Computed values

Crystal & Symmetry & Theory & Remark & Result \\
\hline
Mn3SiC & R-3m, rhombohedral & r2SCAN meta-GGA & - & total magnetic moment 0.00 μB per formula unit \\
SnZnNa2S4 & I-4, tetragonal & r2SCAN meta-GGA & - & magnetic moment per formula unit 0.00 μB \\
TaHfYO6 & Cc, monoclinic & r2SCAN meta-GGA & - & magnetic moment 0.00 μB per formula unit \\
Co6Ga2Se6S3 & F222 & r2SCAN meta-GGA & - & M_tot 0.00 μB per formula unit \\
IrCu3Ac4O12 & P-1, triclinic & r2SCAN meta-GGA & - & magnetic moment 2.03 μB/formula unit \\
SnRh2Np2 & P4/mbm, tetragonal & TASK & other calculations of this phase find no net moment & total spin moment per formula unit 7.47 μB \\
Al15ScMg8Ge8N32 & I-4, tetragonal & r2SCANh & - & magnetic moment 0.00 μB per formula unit \\
Np2MgCs2Se6 & C2/m, monoclinic & r2SCAN+rVV10 & - & total magnetic moment 0.00 μB per formula unit \\
defect chalcopyrite Ga2CdSe4 & - & DFT (PBE) & - & total magnetic moment per formula unit 0.00 μB \\
Sc5Te4Se4 & P-1 & r2SCAN meta-GGA & - & total magnetic moment 0.00 μB/formula unit \\
ZrO2 & I41/acd, tetragonal & r2SCAN meta-GGA & - & magnetic moment 0.00 μB per formula unit \\
Eu4NaB3N6 & Im-3m, cubic & PBE+U & another spin order may be lower & total spin moment 28.0 μB/formula unit \\
TaTiO4 & Cmmm, orthorhombic & LAK & - & magnetic moment per formula unit 0.93 μB \\
KCuAu4 & Cmmm & r2SCAN meta-GGA & - & total magnetic moment 0.00 μB per formula unit \\
PdFe5 & P-3m1, trigonal & DFT (PBE) & not the ground state & M_tot 13.65 μB per formula unit \\
rhombohedral CrCl3 & - & DFT-LDA & - & total magnetic moment 0.00 μB/formula unit \\
CoFeZrHf & F-43m, cubic & r2SCAN meta-GGA & - & total magnetic moment per formula unit 1.2 μB \\
FeLiS2 & I41/amd, tetragonal & WC & another spin order may be lower & net moment 2.47 μB/formula unit \\
cubanite (CuFe2S3) & Pnma & revPBE+D3 & D3 may have made this false; it relaxed far from the starting structure; in its own antiferromagnetic order & magnetic moment per formula unit 0.00 μB \\
Ga2Co3Sc & P6/mmm, hexagonal & r2SCAN meta-GGA & - & total magnetic moment per formula unit 0.00 μB \\
GaIn2Rh & P42/mnm, tetragonal & r2SCAN+rVV10 & - & magnetic moment 0.00 μB/formula unit \\
RbAgCl3 & I4/mmm & HSEsol & - & magnetic moment per formula unit 0.00 μB \\
Bi3NiBa & P63/mmc, hexagonal & r2SCAN meta-GGA & - & total spin moment 0.00 μB per formula unit \\
CaO2H2 & P-3m1, trigonal & r2SCAN+rVV10 & - & magnetic moment 0.00 μB/formula unit \\